First-principles data

According to r²SCAN+rVV10, CsTmCoS3 (cesium thulium cobalt sulfide) [#63] has a mean Bader basin volume (Cs) of 35.9 Å³, a mean Bader basin volume (Tm) of 14.0 Å³, a mean Bader basin volume (Co) of 12.5 Å³ and a mean Bader basin volume (S) of 30.4 Å³.
According to r²SCAN, C15 NbCr2 has a lowest optical phonon at the zone centre (negative if imaginary) of 197.8 cm⁻¹.
According to r²SCAN, La2Pt4Ge3Bi [P-4m2] has an electrons per atom (filled shells, Bi 6p) of 3.1 and a band centre from the Fermi level (filled shells, Bi 6p) of -4.06 eV.
At the HSE level, a tantalum-on-zirconium substitution in 1T-zirconium disulphide shows a zero phonon line (hole capture at charge 0) of 1.41 eV, a relaxation energy (hole capture at charge 0) of 0.28 eV, a mean phonon energy (hole capture at charge 0) of 38 meV, a lower bound on the Huang Rhys factor (hole capture at charge 0) of 7.4, a classical barrier to nonradiative capture (hole capture at charge 0) of 1.12 eV and an emission peak if radiative (hole capture at charge 0) of 1.12 eV.
At the r²SCAN level, CsLaP4O12 [#4] shows a static dielectric constant of 7.
At the r²SCAN+rVV10 level, SnO2(100) with a Cu3NbSe4(110) overlayer shows a work of separation of 0.767 J/m² and a shortest distance across of 1.91 Å.
At the r²SCAN level, Ti3Nb3GeSi2 [#189] shows a formation energy of -0.7 eV per atom.
At the r²SCAN level, Sr2Cu3Si2 [C2/m] shows a mean Bader charge (Sr) of 1.25 e, a mean Bader charge (Cu) of -0.44 e and a mean Bader charge (Si) of -0.60 e.
According to r²SCAN+U+rVV10, CsYFe2Cl8 (cesium yttrium iron chloride) [#2] has a hole mass (at 18° from the normal to the ac plane) of 9.9 m_e and a hole mass (at 15° from a) of 25 m_e.
At the HISS level, Te substituting for Se (site 1 of 3) in a sheet of Hf2SSe3 (1 in 18) shows an electron affinity of 4.8 eV.
According to HSE06 with spin–orbit coupling, p-type transport in BaSbF5 [#57] has a Seebeck coefficient at 900 K (doping 1e+18 per cm³) of 751 μV/K, a Seebeck coefficient at 900 K (doping 1e+19 per cm³) of 552 μV/K, a Seebeck coefficient at 900 K (doping 1e+20 per cm³) of 355 μV/K and a Seebeck coefficient at 900 K (doping 1e+21 per cm³) of 169 μV/K.
According to r²SCAN, Sc2PtAu6 [C2/m] has a plasma frequency of 4.30 eV, a rms Fermi velocity of 5.92 ×10⁵ m/s, a resistivity times mean free path of 16.9 ×10⁻¹⁶ Ω m², a lowest plasma frequency of 3.97 eV, a highest plasma frequency of 4.72 eV and a resistivity times mean free path along best axis of 14.6 ×10⁻¹⁶ Ω m².